Computed values

[r2SCAN+U] ZnCo3O7 (R-3): zinc electric field gradient (Vzz) = -1.95 ×10²¹ V/m², Zn quadrupolar asymmetry parameter ηQ = 0.27, magnitude of e²qQ/h at the Zn site = 5.75 MHz, highest pure quadrupole resonance frequency of zinc = 1.70 MHz, cobalt electric field gradient (Vzz) = -16.4 ×10²¹ V/m², Co quadrupolar asymmetry parameter ηQ = 0.20
[r2SCAN] tetragonal Ti4VAu3 (P4/mmm): magnitude of the spin contribution to the vanadium magnetic moment in the presence of SOC = 1.06 μ_B, total spin moment (SOC included) = 0.83 μB per formula unit
[r2SCAN] trigonal ScBe2C2 (P-3m1): atomic volume = 9 Å^3/atom
[r2SCAN] TlCaBiO4 (Imma): electron m* (∥ a) = 0.61 m_e, me* along b = 1.1 m_e, electron effective mass along the c axis = 1.1 m_e
[r2SCAN] tetragonal Ta9VO25 (100) surface (I-4), O termination above Ta (out of TaO), O (out of TaO2), a half-occupied layer of O, TaO (out of TaO2), O (out of TaO) and O: offset of occupied surface levels above the VB edge = 0.52 eV, isotropic part of the surface stress tensor (positive for tension) = 2.6 N/m
[r2SCAN] olivine LiMgAsO4: electron Fröhlich parameter αe = 2.19, Eb (electron polaron) = 164 meV, polaron effective mass m*p (electron) = 0.78 m_e, αh = 5.33, stabilisation energy of the hole polaron = 423 meV, effective longitudinal optical phonon frequency = 73 meV
[r2SCAN+rVV10] monoclinic CsTl2ClF2 (P21/m): electron density-of-states effective mass = 1.6 m_e, effective conduction band density of states (300 K) = 5.3e+19 cm^-3, energy of the next conduction band above the lowest one = 0.28 eV, hole effective mass mh* = 2.1 m_e, mdh* = 3.7 m_e, valence band effective density of states Nv at 300 K = 1.8e+20 cm^-3
[HSE06] tetragonal NaBa4AgC2O10 (I-42m), at a pressure of 12 GPa: atomic volume = 13 Å^3/atom